Ni3Sn-type LaAl3 in P63/mmc by optB86b-vdW → volume of the unit cell 177.0 Å³, number of atoms in the cell 8
Hf2CuGe2PS in P4/nmm by r2SCAN → volume of the unit cell 227.2 Å³, number of formula units Z 2
cubic perovskite LaScO3 in No. 221 by rev-vdW-DF2 → volume of the unit cell (Z = 1) 66.49 Å³
TlRuOCl4 in No. 12 by r2SCAN+rVV10 → volume of the unit cell (Z = 2) 295.3 Å³
SrAuBi in P63/mmc by vdW-DF3-opt2 → volume of the unit cell 176.4 Å³, number of formula units Z 2
BeCd3Te2Se2 in Cmm2 by HSE06 → volume of the unit cell (16 atoms) 455.3 Å³
hexagonal ReB2 in P63/mmc by PET-MAD-S 1.6 (machine-learned potential) → volume of the unit cell 54.62 Å³, number of atoms in the cell 6, volume per atom 9.103 Å³
Sr2Ca2Bi2O in Imm2 by r2SCAN → volume of the unit cell (Z = 2) 412.1 Å³
Sc6Ru4CuAu in I4/mmm by r2SCAN → volume of the unit cell 407.8 Å³, number of formula units Z 2
TaAlGe in No. 63 by PBEsol → volume of the unit cell 192.0 Å³, number of atoms in the cell 12, volume per atom 16.00 Å³
GaInSbAs in No. 25 by TPSS → volume of the unit cell 117.2 Å³, number of formula units Z 1
LiCu3 in Pm-3m by r2SCAN → volume of the unit cell (4 atoms) 46.78 Å³
TaVCr2W2Mo2 in No. 115 by MACE-MPA-0 (machine-learned potential) → volume of the unit cell 118.3 Å³, number of formula units Z 1
CsSnCl3 in No. 140 by LDA → volume of the unit cell 628.5 Å³, number of atoms in the cell 20
K3Ag2MnCl9 in No. 164 by r2SCAN+U+rVV10 → volume of the unit cell 376.9 Å³, number of atoms in the cell 15, volume per atom 25.13 Å³
SnTaO3N in No. 38 by r2SCAN → volume of the unit cell (Z = 2) 143.5 Å³
K2MoO2F4 in No. 8 by r2SCAN+rVV10 → volume of the unit cell (Z = 2) 261.2 Å³
Al4Nb3O14 in No. 2 by r2SCAN → volume of the unit cell (Z = 2) 433.0 Å³
Cs3K3TeS2Se3 in No. 146 by LDA → volume of the unit cell (hexagonal axes, 36 atoms) 1288 Å³
Ti5Ni3 in No. 123 by vdW-DF3-opt2 → volume of the unit cell (8 atoms) 112.6 Å³
Ag2AlBS4 in I-4 by PET-OMat-S (machine-learned potential) → volume of the unit cell 302.9 Å³, number of formula units Z 2
MgY2HfO6 in R3 by r2SCAN+rVV10 → volume of the unit cell (hexagonal axes) 376.7 Å³, number of atoms in the cell 30
Sc3IrRuTl in No. 139 by r2SCAN → volume of the unit cell 446.5 Å³, number of atoms in the cell 24
SrZrO3 in No. 63 by PBEsol → volume of the unit cell 547.1 Å³, number of formula units Z 8
In3AlSb3As in No. 38 by PBEsol → volume of the unit cell (16 atoms) 506.1 Å³, volume per atom 31.63 Å³
SiGeC4N8 in P-43m by r2SCAN → volume of the unit cell (14 atoms) 307.5 Å³
AlZr in No. 129 by PBEsol → volume of the unit cell (Z = 2) 76.15 Å³
Mg2TiCd in P4/mmm by LDA (remark: not the ground state; doubtful) → volume of the unit cell 75.38 Å³, number of atoms in the cell 4
C3H7ClFN in No. 14 by r2SCAN+rVV10 → volume of the unit cell (Z = 4) 459.2 Å³
GeTiO4 in No. 20 by PBEsol → volume of the unit cell 498.2 Å³, number of formula units Z 4
TlMgF3 in No. 227 by r2SCAN → volume of the unit cell 1201 Å³, number of atoms in the cell 80
DyGa3 in No. 221 by r2SCAN → volume of the unit cell 75.72 Å³, number of atoms in the cell 4